crystal, space group, system, method, third- to second-order force ratio F3/F2 in percent at classical thermal displacements, percent 4-phonon contribution to τ⁻¹ of heat-carrying phonons, percent of lattice heat conduction due to interband phonon tunneling
NbSe₂Cl₂, P1̄, at 300 kelvin, r2SCAN+rVV10, 16, 5, 2
Al₃AsSe₃, Cm, at 300 kelvin, r2SCAN+rVV10, 17, 13, 0.00
ZnGeF₆, P3̄1c, at 300 kelvin, DFT (r2SCAN), 17, 9, 8
Au₂V, Immm, at 600 kelvin, DFT (r2SCAN), 28, 23, 2